Computed values

According to r2SCAN+rVV10, Cs2PdI2Br4 (I4/mmm) has a distance to the next valence band of 0.00 eV.
At the r2SCAN+rVV10 level, monoclinic Ba3Sb4Se9 (P2_1/c) shows a distance to the next valence band of 0.00 eV.
According to r2SCAN+rVV10, orthorhombic C15H16N4O4 (C222_1) has a distance to the next valence band of 0.00 eV.
At the r2SCAN+rVV10 level, triclinic C9H10Br2O (P-1) shows a distance to the next valence band of 0.03 eV.
According to r2SCAN+rVV10, K2Cd2SnTe4 (C2/m) has a distance to the next valence band of 0.92 eV.
According to r2SCAN, LiZrNiGa (F-43m) has a distance to the next valence band of 0.21 eV.
According to r2SCAN+rVV10, monoclinic Cd2Na2SSe2 (C2/m) has a distance to the next valence band of 0.00 eV.
According to r2SCAN, monoclinic NbO4Sc (C2/m) has a distance to the next valence band of 0.00 eV.
At the r2SCAN level, tetragonal La2O5SrZn (I4/mcm) shows a distance to the next valence band of 0.00 eV.
According to r2SCAN+rVV10, monoclinic Ag2Ga2SeTe3 (C2) has a distance to the next valence band of 0.11 eV.
According to r2SCAN, tetragonal In2O6Sr3 (I4/mmm) has a distance to the next valence band of 0.05 eV.
At the r2SCAN+rVV10 level, triclinic C12H9CdN3O4 (P-1) shows a distance to the next valence band of 0.01 eV.
According to r2SCAN+rVV10, triclinic C8H11ClN4S (P-1) has a distance to the next valence band of 0.30 eV.
According to r2SCAN+rVV10, rhombohedral As2CdK2Rb2 (R-3m) has a distance to the next valence band of 0.28 eV.
At the r2SCAN level, orthorhombic Ba2Sn (Pnma) shows a distance to the next valence band of 0.13 eV.
At the r2SCAN level, monoclinic Mo3O12Rb2Th (C2/c) shows a distance to the next valence band of 0.00 eV.
According to r2SCAN+rVV10, orthorhombic CsLiS3Th (Cmcm) has a distance to the next valence band of 0.00 eV.
At the r2SCAN+rVV10 level, RaGa2Po4 (I422) shows a distance to the next valence band of 0.16 eV.
According to r2SCAN+rVV10, trigonal CaI6SbTl (P312) has a distance to the next valence band of 0.61 eV.
According to r2SCAN+rVV10, trigonal ClFr3H2 (P-3m1) has a distance to the next valence band of 0.49 eV.
At the r2SCAN+rVV10 level, trigonal CaSe3Sr2 (P-3m1) shows a distance to the next valence band of 0.00 eV.
At the r2SCAN+rVV10 level, monoclinic Bi4CdS7 (Cm) shows a distance to the next valence band of 0.30 eV.
According to r2SCAN+rVV10, KLi2Bi (Pmmn) has a distance to the next valence band of 0.46 eV.
According to r2SCAN, orthorhombic Bi2Co2NbSc (Pmn2_1) has a distance to the next valence band of 0.13 eV.